Computed values

Crystal, Symmetry, Method, Result
A-site-ordered BaMn2NdO6, -, r2SCAN, site-averaged Mn spin moment (incl. induced contributions) 3.49 μB
orthorhombic F5H8N2V, Pnma, r2SCAN+U+rVV10, site-averaged V spin moment (incl. induced contributions) 2 μB